r²SCAN run on tetragonal SrRu2Si2 (space group I4/mmm) finished: volumetric mass density = 6.26 g/cm3, cohesive energy = 5.48 eV/atom, density of states at the Fermi energy = 0.36 per eV per atom
r2SCAN+rVV10 run on monoclinic Rb3AlO3 (space group C2/m) finished: volumetric mass density = 4.13 g/cm3, ΔE vs. competing phases = -62 meV per atom, cohesive energy = 4.28 eV/atom
r2SCAN+rVV10 run on orthorhombic ScTeCl (space group Cccm) finished: volumetric mass density = 3.84 g/cm3, ΔE vs. competing phases = 46 meV per atom, cohesive energy = 4.55 eV/atom
r²SCAN run on tetragonal potassium magnesium chloride (space group P4/mbm) finished: volumetric mass density = 2.33 g/cm3, ΔE vs. competing phases = 13 meV per atom, cohesive energy = 3.50 eV/atom [experiment: KMgCl3 (phase not stated): density 2.2 g/cm³]
r²SCAN run on HfTeSe (space group P3m1) finished: volumetric mass density = 7.23 g/cm3, ΔE vs. competing phases = 8 meV per atom
r²SCAN run on tetragonal LiUHf2N4 (space group I4/mmm) finished: volumetric mass density = 11.39 g/cm3, cohesive energy = 6.46 eV/atom, density of states at the Fermi energy = 0.38 per eV per atom
r²SCAN run on tetragonal La3Bi2SbTe2 (space group I4/mmm) finished: volumetric mass density = 7.37 g/cm3, ΔE vs. competing phases = 61 meV per atom, cohesive energy = 4.32 eV/atom, density of states at the Fermi energy = 0.19 per eV per atom
GGA-PBE run on hexagonal FeIr2Sb2 (space group P-6m2) finished: volumetric mass density = 12.89 g/cm3, ΔE vs. competing phases = 376 meV per atom, cohesive energy = 4.87 eV/atom, density of states at the Fermi energy = 0.60 per eV per atom
r2SCAN+U run on Cs3Co2O5 (space group P1) finished: volumetric mass density = 4.97 g/cm3
r²SCAN run on hexagonal SrHgTl (space group P63mc) finished: volumetric mass density = 9.14 g/cm3, ΔE vs. competing phases = 12 meV per atom, cohesive energy = 1.94 eV/atom, density of states at the Fermi energy = 0.39 per eV per atom
r²SCAN run on Na3Sc7S12 (space group P2/m) finished: volumetric mass density = 2.80 g/cm3, cohesive energy = 5.12 eV/atom
r²SCAN run on GaAl2BO6 (space group Pmn21) finished: volumetric mass density = 4.39 g/cm3, ΔE vs. competing phases = 74 meV per atom, cohesive energy = 6.09 eV/atom
GGA-PBEsol run on tetragonal Nb2Si2C3 (space group I4/mmm) finished: volumetric mass density = 5.905 g/cm3, average nearest-neighbour interatomic distance = 2.081 Å, lattice parameter a = 4.213 Å, c-axis length = 8.809 Å, ⟨dNN⟩ (Si site, 5-fold coordination) = 2.099 Å
r2SCAN+rVV10 run on tetragonal Rb2TlSbI6 (space group I4/m) finished: volumetric mass density = 4.54 g/cm3, ΔE vs. competing phases = 43 meV per atom, cohesive energy = 2.51 eV/atom
r²SCAN run on hexagonal NdCuSi (space group P-6m2) finished: volumetric mass density = 6.40 g/cm3, ΔE vs. competing phases = 17 meV per atom, density of states at the Fermi energy = 0.49 per eV per atom
r²SCAN run on LaMnGa3 (space group I-4m2) finished: volumetric mass density = 6.69 g/cm3, cohesive energy = 3.71 eV/atom, density of states at the Fermi energy = 0.364 per eV per atom
GGA-PBE run on rhombohedral KLi6BiO6 (space group R-3m) finished: volumetric mass density = 4.15 g/cm3, ΔE vs. competing phases = -57 meV per atom, cohesive energy = 3.96 eV/atom
r2SCAN+rVV10 run on trigonal Cu2MgI4 (space group P-3m1) finished: volumetric mass density = 5.28 g/cm3, ΔE vs. competing phases = 9 meV per atom, cohesive energy = 2.90 eV/atom
r2SCAN+rVV10 run on orthorhombic CsAgZrSe3 (space group Cmcm) finished: volumetric mass density = 5.69 g/cm3, cohesive energy = 4.26 eV/atom
GGA-PBE run on orthorhombic Cr2AlB2 (space group Pmmn) finished: volumetric mass density = 5.32 g/cm3, ΔE vs. competing phases = 35 meV per atom, cohesive energy = 5.27 eV/atom, density of states at the Fermi energy = 0.55 per eV per atom
r²SCAN run on hexagonal barium oxide (space group P-6m2) finished: volumetric mass density = 6.20 g/cm3, ΔE vs. competing phases = 116 meV per atom, cohesive energy = 5.08 eV/atom [experiment: BaO (Fm-3m): density 5.992 g/cm³, cohesive energy 235 kcal/mol]
r2SCAN+U run on triclinic AgVF7 (space group P-1) finished: volumetric mass density = 3.93 g/cm3, ΔE vs. competing phases = 3 meV per atom
GGA-PBEsol run on rock-salt zirconium nitride, +2.4% biaxial strain parallel to (001) finished: volumetric mass density = 7.135 g/cm3, average nearest-neighbour interatomic distance = 2.254 Å, minimum first-shell distance around N = 2.254 Å, longest N–X distance (X = first-shell neighbor) = 2.331 Å, out-of-plane strain normal to (001) = -0.966 % [experiment: unstrained ZrN (Fm-3m): density 7.4 g/cm³]
r2SCAN+rVV10 run on orthorhombic antimony selenobromide (space group Pnma) finished: volumetric mass density = 5.37 g/cm3, ΔE vs. competing phases = -38 meV per atom, cohesive energy = 2.82 eV/atom [experiment: density 5.57 g/cm³ (298 K, X-ray)]
r2SCAN+rVV10 run on monoclinic CsNaHfTe3 (space group C2/c) finished: volumetric mass density = 5.19 g/cm3, ΔE vs. competing phases = 33 meV per atom, cohesive energy = 3.81 eV/atom
r2SCAN+rVV10 run on monoclinic Na2Tl2SiSe4 (space group C2/c) finished: volumetric mass density = 5.40 g/cm3, ΔE vs. competing phases = 10 meV per atom, cohesive energy = 3.33 eV/atom
r2SCAN+rVV10 run on triclinic PdAu2Cl4 (space group P-1) finished: volumetric mass density = 6.57 g/cm3, ΔE vs. competing phases = 24 meV per atom
r2SCAN+U run on rhombohedral RbCrO2 (space group R-3m) finished: volumetric mass density = 5.40 g/cm3
r2SCAN+U run on orthorhombic FeNbV2O8 (space group Immm) finished: volumetric mass density = 5.00 g/cm3, ΔE vs. competing phases = 37 meV per atom
r²SCAN run on tetragonal K2Na(BF4)F2 (space group I-42m) finished: volumetric mass density = 2.50 g/cm3, cohesive energy = 4.50 eV/atom
GGA-PBE run on cubic BeB (space group Pm-3m), ISPIN = 1 finished: volumetric mass density = 2.39 g/cm3, cohesive energy = 4.29 eV/atom, density of states at the Fermi energy = 0.18 per eV per atom
r²SCAN run on NiMnTc2O6 (space group R3) finished: volumetric mass density = 6.26 g/cm3, ΔE vs. competing phases = 23 meV per atom, cohesive energy = 5.36 eV/atom